Computed values

- cubic VFe (Pm-3m): r2SCAN + spin-orbit coupling m_orb(V) for M ∥ b -0.024 μB, m_orb(Fe) for M ∥ b 0.038 μB, V orbital magnetic moment (spin quantization axis along [1 0 −1]) -0.024 μB, Fe orbital magnetic moment (spin quantization axis along [1 0 −1]) 0.038 μB
- GdTa0.5Nb0.5O4 (C2/c), random alloy: r2SCAN meta-GGA mean abs. μ_spin in Gd spheres 6.88 μB
- LiNiH3 (Pm-3m): DFT-LDA electronic DOS in a window of about ±0.4 eV centered on the Fermi energy 0.151 states/eV per atom
- α-NaFeO2-type SrHfN2, self-trapped hole: r2SCAN meta-GGA (remark: no self-trapped carrier was found) self-trapping energy 0.00 eV
- Fm-3m NaI(100) on F-43m InSb(100), fit 2: r2SCAN+rVV10 with HSE06 band edges barrier height for holes going from the film to the substrate -2.44 eV, barrier height for electrons going from the substrate to the film 1.81 eV
- TlPr4Te3 (I4/mmm): r2SCAN+rVV10 cell volume per atom 32.6 Å^3/atom
- trigonal Sn2Sb2Te4S (P-3m1), electrons: r2SCAN + spin-orbit coupling (remark: The undoped crystal's own electrons and holes change the coefficient by 10 μV/K or more up to 10¹⁸ per cm³ at 300 K, up to 10¹⁹ at 600 K and up to 10²⁰ at 900 K, and the second set's often at heavier doping and lower temperature too. Those values, of which some even have their sign reversed, hang on the gap, and on giving electrons and holes the same relaxation time. r2SCAN usually makes a gap too narrow. HSE06 gives these bands a gap of 0.11 eV) 300 K Seebeck coefficient when doped to 1e+18 carriers per cubic centimeter -174 μV K⁻¹, 300 K Seebeck coefficient when doped to 1e+19 carriers per cubic centimeter -123 μV K⁻¹, 300 K Seebeck coefficient when doped to 1e+20 carriers per cubic centimeter -88 μV K⁻¹
- tetragonal Hf3VRh2 (P4/mmm): r2SCAN meta-GGA bulk modulus B_0 160 GPa
- tetragonal MgInAlTe4 (I-4), Te vacancy defect: r2SCAN+rVV10 with HSE06 band edges charge-state transition level (0/2+) referenced to the VBM 0.58 eV, charge-state transition level (0/2+) under the CBM 1.61 eV
- a-Si0.71K0.29O1.565: r2SCAN+rVV10 (remark: a learned potential made the glass; this method failed its lab check; its conductivities tend to be low) diffuson thermal conductivity (Allen-Feldman) at 300 K 0.638 W/m·K, α(300 K) 0.389 mm²/s
- monoclinic Ti2Ta3Si4 (P2_1/c): r2SCAN meta-GGA N(E_F) 0.36 per eV per atom
- rhombohedral FePt2Ag (R-3m): r2SCAN meta-GGA lightness in the CIE L*a*b* color space 83, colour parameter a* 3, CIELAB b* (+ yellow, − blue) 8, C*_ab 8
- orthorhombic Co4Ni (Immm): r2SCAN meta-GGA 450 nm reflectance 57 %, 550 nm reflectance 62 %, 633 nm reflectance 67 %, 650 nm reflectance 67 %
- monoclinic Ca2Cu3Ga (Cm): r2SCAN meta-GGA formation energy per atom -0.22 eV atom⁻¹
- tetragonal Ni9Ga2Te (P4/mmm): r2SCAN meta-GGA total spin moment (SOC included) 1.74 μB per formula unit
- orthorhombic TaNbNi (Ima2): r2SCAN meta-GGA Ta-5d N(E_F) per eV per Ta atom 0.97, Nb-4d N(E_F) per eV per Nb atom 1.09, Ni-3d N(E_F) per eV per Ni atom 0.50